Calculated properties

## Ca2Pd4InSi3 (calcium palladium indium silicide) (space group No. 115)
r²SCAN results
Ca 3d contribution to N(EF) in states per eV per Ca atom: 0.42
Pd 4d contribution to N(EF) in states per eV per Pd atom: 0.26
In 5s contribution to N(EF) in states per eV per In atom: 0.053
In 5p contribution to N(EF) in states per eV per In atom: 0.49
Si 3p contribution to N(EF) in states per eV per Si atom: 0.55

## Ni2RhS4 (nickel rhodium sulfide) (space group No. 2)
r²SCAN results
Ni 3d contribution to N(EF) in states per eV per Ni atom: 0.41
Rh 4d contribution to N(EF) in states per eV per Rh atom: 0.29
S 3p contribution to N(EF) in states per eV per S atom: 0.21

## intermetallic Ca8Rh2Ga (space group No. 8)
r²SCAN results
Ca 3d contribution to N(EF) in states per eV per Ca atom: 0.57
Rh 4d contribution to N(EF) in states per eV per Rh atom: 0.24
Ga 4s contribution to N(EF) in states per eV per Ga atom: 0.021
Ga 4p contribution to N(EF) in states per eV per Ga atom: 1.46

## intermetallic Au2GaAl (space group No. 160)
r²SCAN results
Au 5d contribution to N(EF) in states per eV per Au atom: 0.073
Ga 4s contribution to N(EF) in states per eV per Ga atom: 0.11
Ga 4p contribution to N(EF) in states per eV per Ga atom: 0.39
Al 3p contribution to N(EF) in states per eV per Al atom: 0.28

## intermetallic RhIrGa2 (space group No. 123)
r²SCAN results
Rh 4d contribution to N(EF) in states per eV per Rh atom: 0.73
Ir 5d contribution to N(EF) in states per eV per Ir atom: 0.45
Ga 4s contribution to N(EF) in states per eV per Ga atom: 0.073
Ga 4p contribution to N(EF) in states per eV per Ga atom: 0.14

## intermetallic Zr5Pt3 (space group No. 193)
r²SCAN results
Zr 4d contribution to N(EF) in states per eV per Zr atom: 1.09
Pt 5d contribution to N(EF) in states per eV per Pt atom: 0.27

## intermetallic Ca3PdZn8 (space group No. 166)
r²SCAN results
Ca 3d contribution to N(EF) in states per eV per Ca atom: 0.60
Pd 4d contribution to N(EF) in states per eV per Pd atom: 0.16
Zn 3d contribution to N(EF) in states per eV per Zn atom: 0.008

## YCu3Pt4O12 (yttrium copper platinum oxide) (space group No. 204)
r²SCAN+U results
Y 4d contribution to N(EF) in states per eV per Y atom: 0.042
Cu 3d contribution to N(EF) in states per eV per Cu atom: 0.35
Pt 5d contribution to N(EF) in states per eV per Pt atom: 0.60
O 2p contribution to N(EF) in states per eV per O atom: 0.11